Simulation summary

We ran r2SCAN + SOC on electron carriers in BaYS2F in P4/mmm and found that its thermoelectric power at room temperature and a carrier density of 1e+18 cm⁻³ is -406 μV/K, its thermoelectric power at room temperature and a carrier density of 1e+19 cm⁻³ is -215 μV/K and its thermoelectric power at room temperature and a carrier density of 1e+20 cm⁻³ is -70 μV/K.

We ran r2SCAN + SOC on mobile holes (h⁺) in 4H-SnS2 and found that its thermoelectric power at room temperature and a carrier density of 1e+18 cm⁻³ is 700 μV/K, its thermoelectric power at room temperature and a carrier density of 1e+19 cm⁻³ is 502 μV/K, its thermoelectric power at room temperature and a carrier density of 1e+20 cm⁻³ is 304 μV/K and its thermoelectric power at room temperature and a carrier density of 1e+21 cm⁻³ is 120 μV/K.

When electron carriers in HfBe5 in P6/mmm is calculated with r2SCAN + SOC (remark: The undoped crystal's own electrons and holes change the coefficient by 10 μV/K or more up to 10²¹ per cm³ at 300 K, up to 10²¹ at 600 K and up to 10²¹ at 900 K, and the second set's often at heavier doping and lower temperature too. Those values, of which some even have their sign reversed, hang on the overlap, and on giving electrons and holes the same relaxation time. HSE06 gives these bands no gap), the thermoelectric power at room temperature and a carrier density of 1e+18 cm⁻³ is 10 μV/K, the thermoelectric power at room temperature and a carrier density of 1e+19 cm⁻³ is 10 μV/K, the thermoelectric power at room temperature and a carrier density of 1e+20 cm⁻³ is 10 μV/K and the thermoelectric power at room temperature and a carrier density of 1e+21 cm⁻³ is 9 μV/K.

When electrons in Ag3SiF7 in Cm is calculated with HSE06 + SOC, the thermoelectric power at room temperature and a carrier density of 1e+18 cm⁻³ is -430 μV/K, the thermoelectric power at room temperature and a carrier density of 1e+19 cm⁻³ is -238 μV/K and the thermoelectric power at room temperature and a carrier density of 1e+20 cm⁻³ is -82 μV/K.

When mobile holes (h⁺) in beta-quartz SiO2 is calculated with HSE06 + SOC, the thermoelectric power at room temperature and a carrier density of 1e+18 cm⁻³ is 782 μV/K, the thermoelectric power at room temperature and a carrier density of 1e+19 cm⁻³ is 583 μV/K, the thermoelectric power at room temperature and a carrier density of 1e+20 cm⁻³ is 387 μV/K and the thermoelectric power at room temperature and a carrier density of 1e+21 cm⁻³ is 200 μV/K.

We ran r2SCAN + SOC on mobile holes (h⁺) in GaSnO(BO3) in Pnma and found that its thermoelectric power at room temperature and a carrier density of 1e+18 cm⁻³ is 584 μV/K, its thermoelectric power at room temperature and a carrier density of 1e+19 cm⁻³ is 386 μV/K, its thermoelectric power at room temperature and a carrier density of 1e+20 cm⁻³ is 196 μV/K and its thermoelectric power at room temperature and a carrier density of 1e+21 cm⁻³ is 55 μV/K.

When electrons in AgScP2Se6 in P-31c is calculated with HSE06 + SOC, the thermoelectric power at room temperature and a carrier density of 1e+18 cm⁻³ is -684 μV/K, the thermoelectric power at room temperature and a carrier density of 1e+19 cm⁻³ is -486 μV/K, the thermoelectric power at room temperature and a carrier density of 1e+20 cm⁻³ is -286 μV/K and the thermoelectric power at room temperature and a carrier density of 1e+21 cm⁻³ is -97 μV/K.

We ran r2SCAN + SOC on electrons in Ba4Ta2O9 in P63/m and found that its thermoelectric power at room temperature and a carrier density of 1e+18 cm⁻³ is -615 μV/K, its thermoelectric power at room temperature and a carrier density of 1e+19 cm⁻³ is -417 μV/K, its thermoelectric power at room temperature and a carrier density of 1e+20 cm⁻³ is -224 μV/K and its thermoelectric power at room temperature and a carrier density of 1e+21 cm⁻³ is -62 μV/K.

When mobile holes (h⁺) in SrNiC2 in Amm2 is calculated with r2SCAN + SOC (remark: The undoped crystal's own electrons and holes change the coefficient by 10 μV/K or more up to 10¹⁹ per cm³ at 300 K, up to 10²⁰ at 600 K and up to 10²¹ at 900 K, and the second set's often at heavier doping and lower temperature too. Those values, of which some even have their sign reversed, hang on the gap, and on giving electrons and holes the same relaxation time. r2SCAN usually makes a gap too narrow. HSE06 gives these bands a gap of 0.51 eV), the thermoelectric power at room temperature and a carrier density of 1e+18 cm⁻³ is 0 μV/K, the thermoelectric power at room temperature and a carrier density of 1e+19 cm⁻³ is 205 μV/K, the thermoelectric power at room temperature and a carrier density of 1e+20 cm⁻³ is 168 μV/K and the thermoelectric power at room temperature and a carrier density of 1e+21 cm⁻³ is 68 μV/K.

When electron carriers in PbTe in P6_3/mmc is calculated with r2SCAN + SOC (remark: The undoped crystal's own electrons and holes change the coefficient by 10 μV/K or more up to 10¹⁹ per cm³ at 300 K, up to 10²⁰ at 600 K and up to 10²⁰ at 900 K, and the second set's often at heavier doping and lower temperature too. Those values, of which some even have their sign reversed, hang on the overlap, and on giving electrons and holes the same relaxation time. r2SCAN can close a real gap. HSE06 gives these bands no gap), the thermoelectric power at room temperature and a carrier density of 1e+20 cm⁻³ is -37 μV/K and the thermoelectric power at room temperature and a carrier density of 1e+21 cm⁻³ is -21 μV/K.

We ran HSE06 + SOC on holes in Ru2ZrSi in Fm-3m and found that its thermoelectric power at room temperature and a carrier density of 1e+18 cm⁻³ is 345 μV/K, its thermoelectric power at room temperature and a carrier density of 1e+19 cm⁻³ is 164 μV/K and its thermoelectric power at room temperature and a carrier density of 1e+20 cm⁻³ is 59 μV/K.

We ran HSE06 + SOC on electron carriers in ilmenite-type ZnSiO3 in R-3 and found that its thermoelectric power at room temperature and a carrier density of 1e+18 cm⁻³ is -364 μV/K, its thermoelectric power at room temperature and a carrier density of 1e+19 cm⁻³ is -177 μV/K and its thermoelectric power at room temperature and a carrier density of 1e+20 cm⁻³ is -51 μV/K.